According to r2SCAN, Mg2Ni3Sn2 (R3m) has a Ni 3d projected DOS at the Fermi level (states/eV per Ni atom) of 0.62, a Sn 5s projected DOS at the Fermi level (states/eV per Sn atom) of 0.069 and a Sn 5p projected DOS at the Fermi level (states/eV per Sn atom) of 0.50.

According to r2SCAN, SrTa2Nb2O6 (No. 123) has a Sr 4d projected DOS at the Fermi level (states/eV per Sr atom) of 0.029, a Ta 5d projected DOS at the Fermi level (states/eV per Ta atom) of 0.64, a Nb 4d projected DOS at the Fermi level (states/eV per Nb atom) of 0.17 and an O 2p projected DOS at the Fermi level (states/eV per O atom) of 0.033.